Task: estimate the r2SCAN result for tetragonal Y2SiS (#123).
Answer: density 4.264 g/cc, average nearest-neighbor distance ⟨dNN⟩ 2.847 angstrom, lattice parameter along the a axis 4.034 angstrom, unit-cell edge length c 5.695 angstrom and mean S-site bond distance (CN = 6) 2.851 angstrom

Task: estimate the r2SCAN result for a-Co–Fe–B (60 at.% Co, 20 at.% Fe and 20 at.% B) (remark: a learned potential made the glass).
Answer: density 8.10 g/cc

Q: What does r²SCAN+rVV10 give for orthorhombic BaCdSe2 (#62)?
A: The density is 5.73 g/cc, the energy relative to competing phases is 22 meV/atom and the E_coh is 3.80 eV/atom.

Task: estimate the r²SCAN+rVV10 result for tetragonal Ca3SnSe4 (#123).
Answer: density 4.40 g/cc, energy relative to competing phases 21 meV/atom and E_coh 4.46 eV/atom